First-principles data

Compound  Space group  Case  Theory  Result
YHfRu$_2$ intermetallic  P4/mmm, #123  -  r²SCAN  energy above hull 60 meV/atom; cohesive energy 6.31 eV/atom; states at Fermi level 0.37 per eV per atom; unenhanced Sommerfeld coefficient 3.52 mJ/(mol K²); density 10.82 g/cm³; formation energy with spin-orbit coupling -0.546 eV/atom
strontium aluminum germanide (Sr$_3$Al$_2$Ge$_4$)  C2/m, #12  -  r²SCAN  energy above hull 0.0 meV/atom; cohesive energy 3.71 eV/atom; states at Fermi level 0.019 per eV per atom; unenhanced Sommerfeld coefficient 0.36 mJ/(mol K²); density 4.56 g/cm³
magnesium ruthenium boride (MgRuB)  Cmcm, #63  -  r²SCAN  energy above hull 54 meV/atom; cohesive energy 4.98 eV/atom; states at Fermi level 0.31 per eV per atom; unenhanced Sommerfeld coefficient 2.16 mJ/(mol K²); density 5.84 g/cm³
TiGeSi  C2/c, #15  -  r²SCAN  energy above hull 96 meV/atom; cohesive energy 4.85 eV/atom; states at Fermi level 0.36 per eV per atom; unenhanced Sommerfeld coefficient 2.55 mJ/(mol K²); density 5.52 g/cm³
TaNbWAl intermetallic  P4mm, #99  (1+1) SL  PBEsol+DMFT  electronic heat capacity coefficient γ 5.680 mJ/(mol K²)
SrCaRhZn intermetallic  R3m, #160  -  r2SCAN+rVV10  energy above hull 30 meV/atom; cohesive energy 3.26 eV/atom; states at Fermi level 0.75 per eV per atom; unenhanced Sommerfeld coefficient 7.08 mJ/(mol K²); density 4.15 g/cm³
scandium manganese silicide (ScMnSi)  -  (100) film, film thickness ~8 Å, plane indexed on the ordered lattice, Fe replacing the outermost Mn atoms  PBEsol+DMFT  electronic heat capacity coefficient γ 35.43 mJ/(mol K²)
Sc$_5$Mg$_5$Ag$_2$ intermetallic  C2/m, #12  -  r²SCAN  energy above hull 80 meV/atom; cohesive energy 2.91 eV/atom; states at Fermi level 0.88 per eV per atom; unenhanced Sommerfeld coefficient 25.1 mJ/(mol K²); density 3.46 g/cm³
YNb2Al4  I4/mmm  -  r²SCAN  energy above hull 0.0 meV/atom; cohesive energy 4.96 eV/atom; states at Fermi level 0.44 per eV per atom; unenhanced Sommerfeld coefficient 7.21 mJ/(mol K²); density 4.90 g/cm³
SnCd$_2$SiP$_4$  I$\bar{4}$, #82  -  a learned potential, quasi-harmonic to first order, at constant pressure, on a structure that the potential relaxed and DFT didn't  heat capacity at constant pressure at 300 K by a learned potential 175.2 J/(mol K)
ZrNb$_8$ intermetallic  I4/mmm, #139  -  r2SCAN, harmonic, at constant volume  harmonic heat capacity at 298 K by r2SCAN 216.0 J/(mol K)
vanadium oxide (VO$_2$)  P6$_3$/mmc, #194  -  PBEsol+DMFT  electronic heat capacity coefficient γ 19.143 mJ/(mol K²)
Ta$_5$NbMo$_4$ intermetallic  P4/mmm, #123  -  r²SCAN  energy above hull 13 meV/atom; cohesive energy 7.03 eV/atom; states at Fermi level 0.85 per eV per atom; unenhanced Sommerfeld coefficient 19.9 mJ/(mol K²); density 13.56 g/cm³; formation energy with spin-orbit coupling -0.164 eV/atom
barium neptunium fluoride (BaNp$_6$F$_{25}$)  R$\bar{3}$m, #166  -  r2SCAN+U  energy above hull 0.0 meV/atom; states at Fermi level 0.34 per eV per atom; unenhanced Sommerfeld coefficient 25.6 mJ/(mol K²); density 7.24 g/cm³; states at Fermi level with spin-orbit coupling 0.36 per eV per atom
Mg$_8$Cu$_2$Ag intermetallic  C2/m, #12  -  r²SCAN  energy above hull 64 meV/atom; cohesive energy 2.25 eV/atom; states at Fermi level 0.29 per eV per atom; unenhanced Sommerfeld coefficient 7.5 mJ/(mol K²); density 3.45 g/cm³
NbPt$_6$Al intermetallic  P4/mmm, #123  -  r²SCAN  energy above hull 8 meV/atom; cohesive energy 6.24 eV/atom; states at Fermi level 0.21 per eV per atom; unenhanced Sommerfeld coefficient 4.00 mJ/(mol K²); density 17.59 g/cm³; formation energy with spin-orbit coupling -0.704 eV/atom